First-principles data

Cl6 K2 Np1 (C2/m) / r2SCAN+rVV10 shifted to the HSE06 gap / long-wavelength refractive index 1.70 / high-frequency dielectric constant 2.88 / n(589 nm) 1.72 / static electronic birefringence 0.009 / Δn at 589 nm 0.009 / Abbe's number 37
B1 Cr1 Mn1 (C2/m) / r2SCAN meta-GGA / heat of formation -0.25 eV per atom
spinel cadmium manganite, at 600 kelvin / r2SCAN+U / cubic force at classical thermal amplitudes (% of harmonic) 24 / four-phonon scattering as a percentage of all scattering of heat-carrying phonons 12 / off-diagonal contribution to lattice thermal conductivity in percent 15
YCo4Si (P-6m2) / r2SCAN meta-GGA / C$_{abs}$/V of a small sphere in water (400–700 nm) 18 μm²/μm³ / C$_{abs}$/V of a small sphere in water (700–1350 nm) 4.4 μm²/μm³
Cu1 Ga3 Ge2 Y3 (P$\bar{6}$2m) / r2SCAN meta-GGA / color coordinate L* 77 / CIELAB red-green coordinate a* 3 / CIELAB yellow-blue coordinate b* -5 / C* value in CIELAB color space 6
Au6 Ba2 Si3 (P$\bar{6}$2m) / r2SCAN meta-GGA / imaginary dielectric function ε$_2$ (interband only) at 0.5 eV 34 / imaginary dielectric function ε$_2$ (interband only) at 0.75 eV 42 / imaginary dielectric function ε$_2$ (interband only) at 1 eV 30 / imaginary dielectric function ε$_2$ (interband only) at 1.25 eV 25 / imaginary dielectric function ε$_2$ (interband only) at 1.5 eV 20 / imaginary dielectric function ε$_2$ (interband only) at 2 eV 14
Cd1 In2 O6 Sn1 (R3) / r2SCAN meta-GGA / atomic volume 12.8 A^3/atom
Rh5 Si1 Ti1 (P4/mmm) / r2SCAN meta-GGA / ρλ along the worst axis 10.7 ×10⁻¹⁶ Ω m²
TlAgUSe3 (Cmcm) / r2SCAN+rVV10 / energy above hull (E$_{hull}$) 0.0 meV atom⁻¹ / atomisation energy per atom 4.24 eV per atom / calculated density 8.14 g/cm³
Au1 Zn1 Zr1 (I4mm) / r2SCAN meta-GGA / heat of formation -0.40 eV per atom
Sr$_2$Nb$_2$O$_7$(010) [Cmc2$_1$] with a Rh(100) [Fm$\bar{3}$m] overlayer / r2SCAN+rVV10 (remark: this method failed a lab check: work of separation) / work of separation (WoS) 0.94 J/m²
HfZr2NiIr2Al3 (Amm2) / r2SCAN meta-GGA / heat of formation -0.91 eV per atom
Cs$_2$PdCl$_4$ (cesium tetrachloropalladate(II)) (P4/mmm) / r2SCAN+rVV10 / ab-plane hole mass 24 m_e / m*$_h$,∥c 9.2 m_e
CrF3 (R-3c), F 1s core level, reference: LiF, in space group 225 / r2SCAN meta-GGA / ΔBE 1.87 eV / initial-state CLS 3.06 eV / final-state contribution to the core-level shift -1.19 eV
ordered MnCoNiIn$_{0.5}$Al$_{0.5}$ (P$\bar{4}$m2) / r2SCAN meta-GGA / magnetic moment per atom 1.27 μB/atom
Cl6 Co2 Na1 Tl1 (C2/c) / r2SCAN+U+rVV10 / magnetic moment per atom 0.00 μB/atom
Ba2 F2 Se2 Zn1 (P$\bar{4}$m2) / r2SCAN meta-GGA / modulus of elasticity in shear 28.2 GPa / Young's modulus of elasticity 71.9 GPa / Poisson's ratio (μ) 0.27 / calculated density 5.43 g/cm³ / inverse volume compressibility 52.1 GPa / universal anisotropy 0.70
Cs2 Mn1 Se4 Si1 (Fddd) / r2SCAN+rVV10 / maximum spin moment within an atomic sphere 4.21 μ_B
Al3 B8 Mg1 (P6/mmm) / r2SCAN, with independent particles / film extinction coefficient at 193 nm 2.43 / film refractive index at 193 nm 2.67 / layer thickness d (OD = 3, λ = 193 nm) 42 nm
O3 Rh1 Sc1 (10$\bar{1}$) (P2$_1$/c), terminated by half a layer of O over Sc, from the bulk band edges / HSE06 hybrid DFT / surface IP 5.78 eV
Cu2 S3 Si1 (Cmc2$_1$), uniaxial strain ε = -1% along [100] / r2SCAN meta-GGA / strain energy 0.598 meV atom⁻¹ / uniaxial stress (+ tensile, − compressive) -1.093 GPa
Co1 Sc2 (I4/mmm) / r2SCAN meta-GGA / average Bader volume of Sc 14.6 Å³ / average Bader volume of Co 28.3 Å³
Cl8 K2 Mo1 Tl1 (P2/m) / r2SCAN+U+rVV10 / electron effective mass for density of states calculations 2.9 m_e / 300 K effective density of conduction-band states N$_C$ 1.2e+20 per cm³ / energy separation to the next conduction band of the same spin 0.20 eV / hole effective mass m$_h$* 32 m_e / hole DOS effective mass 13 m_e / valence-band effective DOS at 300 K 1.1e+21 per cm³
C$_{36}$H$_{26}$Cd$_2$Cl$_4$N$_8$ (P$\bar{1}$) / r2SCAN+rVV10 / average Bader volume of Cd 17.2 Å³ / average Bader volume of C 10.0 Å³ / average Bader volume of N 13.0 Å³ / average Bader volume of H 6.0 Å³ / average Bader volume of Cl 34.3 Å³